InAl4Sb5 in I-4m2, -2.4% biaxial strain in the (001) plane, other dimensions held by DFT-PBEsol => lowest zone-center optical phonon frequency (negative if imaginary) 34.25 cm-1
eulytite-type Bi$_{4}$Ge$_{3}$O$_{12}$ by DFT-r2SCAN => calculated spin-orbit-corrected direct band-gap energy 3.76 eV [measured: band gap = 4.1 eV (eulytite, 298 K, approximate value)]
LaPt$_{3}$Cu$_{2}$ in P6/mmm by DFT-r2SCAN => formation energy per atom -0.75 eV/atom
Pb$_{3}$Ge$_{2}$S$_{3}$Se$_{2}$ in R3m by PET-MAD-S 1.6 (machine-learned potential) => lowest zone-center optical phonon frequency (negative if imaginary) 22.24 cm-1
Ca$_{3}$Rh$_{2}$Ga$_{3}$ in Pnma by DFT-r2SCAN => closest Rh–Ga contact distance 2.46 Å, closest Ca–Ga contact distance 2.96 Å, closest Ca–Rh contact distance 3.06 Å
TlWBr3Cl3 in Cm by r²SCAN+U+rVV10 => magnitude of the W spin magnetic moment with spin-orbit coupling 0.63 μB
Tl$_{2}$AsF$_{5}$ in Cmcm by r²SCAN+rVV10 => Tl 6s orbital occupancy per atom 1.9, centre of gravity of the occupied Tl 6s states with respect to the top of the valence band -2.38 eV, Tl 6p orbital occupancy per atom 0.5, centre of gravity of the occupied Tl 6p states with respect to the top of the valence band -3.82 eV, As 4s orbital occupancy per atom 1.6, centre of gravity of the occupied As 4s states with respect to the top of the valence band -7.22 eV
AgGaSnS4 in I-4 by r²SCAN and r²SCAN+rVV10 => static dielectric constant κ 9.1
InNpVCl$_{6}$ in P$\bar{3}$1c by r²SCAN+U => average volume per atom 31.1 Å3/atom
CuCd2GaS4 in Cm, holes by r²SCAN with spin–orbit coupling (remark: The undoped crystal's own electrons and holes change the coefficient by 10 μV/K or more up to 10¹⁸ per cm³ at 300 K, up to 10¹⁹ at 600 K and up to 10²⁰ at 900 K, and the second set's often at heavier doping and lower temperature too. Those values, of which some even have their sign reversed, hang on the gap, and on giving electrons and holes the same relaxation time. r2SCAN usually makes a gap too narrow. HSE06 gives these bands a gap of 1.13 eV) => max. power factor/τ (T = 300 K) 11 ×10¹⁰ W/(m K² s), max. power factor/τ (T = 600 K) 21 ×10¹⁰ W/(m K² s), max. power factor/τ (T = 900 K) 30 ×10¹⁰ W/(m K² s)
amorphous cobalt-niobium-iron (65 at.% Co, 20 at.% Nb and 15 at.% Fe) by DFT-r2SCAN (remark: a learned potential made the glass; some cells are partly ordered) => specific heat capacity in the harmonic approximation at 500 K 0.372 J/g·K, specific heat capacity in the harmonic approximation at 600 K 0.375 J/g·K
Y$_{6}$Fe$_{2}$Cu in Immm by DFT-r2SCAN => Bader volume averaged over Y sites 22.2 Å³, Bader volume averaged over Fe sites 28.1 Å³, Bader volume averaged over Cu sites 36.1 Å³
TiV$_{4}$Mn$_{5}$ in P4/mmm by DFT-r2SCAN => interband part of Im ε(ω) at a photon energy of 0.5 eV 52, interband part of Im ε(ω) at a photon energy of 0.75 eV 45, interband part of Im ε(ω) at a photon energy of 1 eV 36, interband part of Im ε(ω) at a photon energy of 1.25 eV 26, interband part of Im ε(ω) at a photon energy of 1.5 eV 25, interband part of Im ε(ω) at a photon energy of 2 eV 18
RbAu2In3 in P-3m1 by DFT-r2SCAN (remark: with spin-orbit coupling) => energy relative to competing phases 55 meV per atom
chalcopyrite LiInTe$_{2}$, at 300 kelvin by r²SCAN+rVV10 => median MFP of heat-carrying phonons 110 nm, median phonon group velocity (heat-carrying modes) 1.4 km s⁻¹, median τ of heat-carrying phonons 76 ps
Sr$_{2}$Ni$_{6}$B in Fm$\bar{3}$m by DFT-r2SCAN => average volume per atom 13.9 Å3/atom